Simulation summary

| Crystal | Space group | Functional | Result |
|---|---|---|---|
| RbK2BiSe3 | P213 | r2SCAN with spin–orbit coupling | valence spin splitting 13 meV; conduction spin splitting 0.00 meV; conduction spin splitting coefficient α 0.06 eV Å |
| AuRhS2 | P2/c | r2SCAN with spin–orbit coupling | valence spin splitting 0.00 meV; valence spin splitting coefficient α 0.00 eV Å; conduction spin splitting 0.00 meV; conduction spin splitting coefficient α 0.00 eV Å |
| SrAgP | P63/mmc | r2SCAN with spin–orbit coupling | valence spin splitting 0.00 meV; valence spin splitting coefficient α 0.00 eV Å; conduction spin splitting 0.00 meV; conduction spin splitting coefficient α 0.00 eV Å |
| Rb4PbMg3F12 | Im-3m | r2SCAN with spin–orbit coupling | valence spin splitting 0.00 meV; valence spin splitting coefficient α 0.00 eV Å; conduction spin splitting 0.00 meV; conduction spin splitting coefficient α 0.00 eV Å |
| vanadium trifluoride oxide (VOF3) | P41 | r2SCAN with spin–orbit coupling | valence spin splitting 0.00 meV; conduction spin splitting 7 meV; conduction spin splitting coefficient α 0.06 eV Å |
| IrSiSe | P21/c | r2SCAN with spin–orbit coupling | valence spin splitting 0.00 meV; valence spin splitting coefficient α 0.00 eV Å; conduction spin splitting 0.00 meV; conduction spin splitting coefficient α 0.00 eV Å |
| C12H11N5O | P21 | r2SCAN with spin–orbit coupling | valence spin splitting 0.00 meV; conduction spin splitting 0.00 meV |
| K2WO2F4 | C2/m | r2SCAN with spin–orbit coupling | valence spin splitting 0.00 meV; valence spin splitting coefficient α 0.00 eV Å; conduction spin splitting 0.00 meV; conduction spin splitting coefficient α 0.00 eV Å |
| Sb2O(SO4)(TeO3) | P-1 | r2SCAN with spin–orbit coupling | valence spin splitting 0.00 meV; valence spin splitting coefficient α 0.00 eV Å; conduction spin splitting 0.00 meV; conduction spin splitting coefficient α 0.00 eV Å |
| La2TiNbN5 | Cmc21 | r2SCAN with spin–orbit coupling | valence spin splitting 4 meV; conduction spin splitting 0.00 meV |
| CsYBeSe3 | Cmcm | r2SCAN with spin–orbit coupling | valence spin splitting 0.00 meV; valence spin splitting coefficient α 0.00 eV Å; conduction spin splitting 0.00 meV; conduction spin splitting coefficient α 0.00 eV Å |
| Ba2Sr3Sb4 | P21/c | r2SCAN with spin–orbit coupling | valence spin splitting 0.00 meV; valence spin splitting coefficient α 0.00 eV Å; conduction spin splitting 0.00 meV; conduction spin splitting coefficient α 0.00 eV Å |
| MgBr2 | P-3m1 | r2SCAN with spin–orbit coupling | valence spin splitting 0.00 meV; valence spin splitting coefficient α 0.00 eV Å; conduction spin splitting 0.00 meV; conduction spin splitting coefficient α 0.00 eV Å |
| Rb3AgI2 | I4/mmm | r2SCAN with spin–orbit coupling | valence spin splitting 0.00 meV; valence spin splitting coefficient α 0.00 eV Å; conduction spin splitting 0.00 meV; conduction spin splitting coefficient α 0.00 eV Å |
| KGaSi | P-6m2 | r2SCAN with spin–orbit coupling | valence spin splitting 0.00 meV; conduction spin splitting 10 meV |
| lanthanum orthoantimonate (LaSbO4) | C2/c | r2SCAN with spin–orbit coupling | valence spin splitting 0.00 meV; valence spin splitting coefficient α 0.00 eV Å; conduction spin splitting 0.00 meV; conduction spin splitting coefficient α 0.00 eV Å |